DFT results

Within PBE, low-temperature orthorhombic sodium cyanide (space group Pmmn) is found to have a unit-cell volume (Z = 2) of 99.60 Å³.

Within LDA, chalcopyrite silver aluminium diselenide (space group I-42d) is found to have a unit-cell volume (16 atoms) of 372.8 Å³.